DFT results

- hexagonal gallium(II) sulfide: HSE06+D3 total spin moment per formula unit 0.00 μB
- P4S24Zr11 (space group C2/m): r²SCAN+rVV10 total spin moment per formula unit 0.00 μB
- B3C2Nb4 (space group Cmcm): r²SCAN total spin moment per formula unit 0.00 μB
- 6H-BaO3Tc: r²SCAN total spin moment per formula unit 0.00 μB
- GaGe3Mn4 (space group R3): PBEsol (remark: other calculations of this phase find no net moment) total spin moment per formula unit 6.44 μB
- Co2GaIn2 (space group Immm): r²SCAN total spin moment per formula unit 2.23 μB
- Sr2CaTeO6 (space group P21/c): r²SCANh total spin moment per formula unit 0.00 μB
- RbV5Se8 (space group C2/m): r²SCAN total spin moment per formula unit 10.00 μB
- FGdTe (space group P4/nmm): PBEsol+U (remark: another spin order may be lower) total spin moment per formula unit 7.00 μB
- ZrVN2 (space group P-3m1): PBE (remark: another spin order may be lower) total spin moment per formula unit 1.14 μB
- MgPb7Pr (space group F-43m): r²SCAN+rVV10 (remark: 4f moments left out) total spin moment per formula unit 0.00 μB
- EuNi9Ge4 (space group I4/mcm): r²SCAN total spin moment per formula unit 0.00 μB
- O11PW3 (space group P2_12_12_1): r²SCAN+U total spin moment per formula unit 0.84 μB
- FMnTe5 (space group P-1): SCAN+rVV10 (remark: another spin order may be lower) total spin moment per formula unit 4.09 μB
- rutile chromium dioxide (space group P4_2/mnm): r²SCAN+rVV10 total spin moment per formula unit 2.00 μB
- Al4O9V2 (space group P-3c1): r²SCAN+U total spin moment per formula unit 0.00 μB